Simulation summary

ordered AlAs0.5Sb0.5 [R3m, no. 160] by PBE+D3(BJ) => unit cell volume (hexagonal axes) 309.6 Å³, number of atoms in the cell 12, volume per atom 25.80 Å³
La2Pd2SnZn [Pmc2_1, no. 26] by r2SCAN meta-GGA => unit cell volume (Z = 2) 277.6 Å³
Ta2TiO6 [Cm] by MACE-MPA-0 (machine-learned potential) => cell volume 421.0 Å³, number of atoms in the cell 36
PtS [P4_2/m, no. 84] by PET-OMAD-S (machine-learned potential) => conventional cell volume (Z = 8) 269.4 Å³
BaGeHgS4 [Ama2, no. 40] by GGA-PBE => cell volume V 778.4 Å³, number of formula units Z 4
Zr4Ni7Si8 [P-42m] by GGA-PBEsol => unit cell volume (Z = 1) 262.6 Å³, volume per atom 13.82 Å³
BeHg8MgS4Se6 [C2, no. 5] by r2SCAN meta-GGA => unit-cell volume 1056 Å³, number of atoms in the cell 40, volume per atom 26.40 Å³
Au16RuY15 [Fm-3m, no. 225] by r2SCAN meta-GGA => unit-cell volume 2897 Å³, number of atoms in the cell 128, volume per atom 22.63 Å³